First-principles data

We ran HSE06 with r2SCAN's spin-orbit shift on monolayer PtSSe stacked on monolayer MoxW1−xSe2 (x = 0.25) and found that its calculated bandgap of the bottom layer is 1.741 eV and its calculated bandgap of the top layer is 2.111 eV.